DFT results

crystal, space group, method, result
ScSe₂, P1̄, PET-OMat-S (machine-learned potential), volume of the unit cell (Z = 2) 149.2 Å³
cubic perovskite rubidium lead fluoride, -, r²SCAN, volume of the conventional unit cell (Z = 1) 110.5 Å³
arsenic(V) oxide, Fdd2, GGA-PBEsol, volume of the conventional unit cell (56 atoms) 866.2 Å³; volume per atom 15.47 Å³
lithium antimonide, Fm3̄m, revPBE+D3(BJ), volume of the unit cell 249.8 Å³; number of atoms in the cell 16
KPbBi, P-6m2, r²SCAN, unit cell volume 102.6 Å³; number of formula units Z 1; volume per atom 34.19 Å³
silica, P6₂22, MACE-MPA-0 (machine-learned potential), cell volume 125.9 Å³; number of formula units Z 3
SnPbSr₂O₆, Fm3̄m, MACE-MPA-0 (machine-learned potential), conventional cell volume (40 atoms) 593.8 Å³; volume per atom 14.85 Å³
α-tin monoxide, -, vdW-DF-cx, unit cell volume 71.73 Å³; number of formula units Z 2
ScTiRuO6, P312, r2SCAN+U, conventional cell volume (9 atoms) 99.90 Å³
In6O3N2, C2/m, r²SCAN, unit-cell volume (22 atoms) 333.1 Å³; volume per atom 15.14 Å³
Sn₂TeSe, Pmc2₁, rev-vdW-DF2, conventional cell volume 252.1 Å³; number of formula units Z 2
KNbS2, P-6m2, r²SCAN, volume of the unit cell (Z = 1) 80.60 Å³; volume per atom 20.15 Å³